Computed values

Crystal	Symmetry	Method	Remark	Result
La4Cu3Sb5As3	Pmm2	r2SCAN+rVV10	-	volume of the unit cell (15 atoms) 365.9 Å³
CaAgGa4	#12	PET-OMAD-S (machine-learned potential)	-	unit cell volume 461.5 Å³; number of formula units Z 4
NiVO4	#12	PBEsol	doubtful	volume of the conventional unit cell 256.8 Å³; number of formula units Z 4
Mn3(AsO4)2	#212	r2SCAN+U	-	unit cell volume 615.7 Å³; number of formula units Z 4
Ra2CePtO6	Fm-3m	r²SCAN	-	unit cell volume (Z = 4) 617.6 Å³
Mg2Sc3CrS8	R-3m	r²SCAN	-	volume of the unit cell (hexagonal axes, Z = 3) 879.5 Å³
Au2Ag3	#166	r2SCAN+SOC	-	unit cell volume (hexagonal axes) 258.8 Å³; number of atoms in the cell 15
Li2CaSnGeTe4	#8	r2SCANh	-	unit cell volume (18 atoms) 512.6 Å³
K14Co8O23	Cm	r2SCAN+U	-	unit cell volume (Z = 2) 1544 Å³; volume per atom 17.16 Å³
beta-Ga2O3	#12	PET-OMat-S (machine-learned potential)	-	unit cell volume (20 atoms) 220.0 Å³; volume per atom 11.00 Å³
NaAg2PS4	#121	PET-OMat-S (machine-learned potential)	-	unit cell volume (Z = 2) 366.5 Å³; volume per atom 22.91 Å³
Hf4Sb5Te3	Pmm2	r²SCAN	-	conventional cell volume (12 atoms) 302.9 Å³
FeIBr5	C2/c	r2SCAN+U+rVV10	-	unit cell volume 951.4 Å³; number of atoms in the cell 28
zinc-blende CdSe	F-43m	vdW-DF3-opt2	-	volume of the conventional unit cell (8 atoms) 232.1 Å³
Sr3Pt18Au4	R-3m	r²SCAN	-	unit cell volume (hexagonal axes, Z = 3) 1388 Å³; volume per atom 18.50 Å³
VMnAl2	#216	HISS	-	volume of the conventional unit cell (Z = 4) 196.6 Å³
wurtzite AlAs	#186	LDA	-	cell volume V (Z = 2) 89.90 Å³
Fr2Ac3SbPo4	#166	r2SCAN+rVV10	-	volume of the conventional unit cell (hexagonal axes) 1407 Å³; number of atoms in the cell 30
TiPt3	Pmmn	PET-OMat-S (machine-learned potential)	-	volume of the unit cell (8 atoms) 123.2 Å³
Ag3SbS4	#161	r²SCAN	-	unit cell volume (hexagonal axes) 1117 Å³; number of atoms in the cell 48
Rb3Sb2Br9	#164	MS2	-	unit cell volume 520.5 Å³; number of formula units Z 1
InGaAl2Se6	R3	PBE	-	conventional cell volume (hexagonal axes) 682.6 Å³; number of formula units Z 3
Mg4Se3S	#221	r²SCAN	-	volume of the unit cell 157.5 Å³; number of formula units Z 1
Cu(HSeO3)2	#14	r²SCAN	-	unit cell volume (22 atoms) 277.0 Å³